First-principles data

| Compound | Space group | Case | Method | Calculated E_gap [eV] |
|---|---|---|---|---|
| V₂Ru₅AlB₂ | No. 127 | - | r2SCAN | 0.0 |
| MoPd₄ | No. 87 | ε_biax = +3% in the (001) plane, all other strains zero | vdW-DF3-opt2 | 0.0 |
| CuGaTeS | No. 9 | -1% equibiaxial strain in (001) | HSE06 | 1.7 |
| Mo₂TiSe₆ | No. 12 | - | HSE06 | 0.0 |
| SiCl4 | I-43m | at 1 GPa | DD-r2SCANH | 9.6 |
| CsRbK2OCl2 | I4mm | - | HSE06 | 2.3 |
| orthorhombic barium metaplumbate | - | - | r2SCAN0 | 1.2 |
| Rh₅NiAl₆ | No. 65 | - | HSE12 | 0.0 |